Computed values

NiPd2As2 (Ibam) by r2SCAN meta-GGA -> calculated band gap 0.00 eV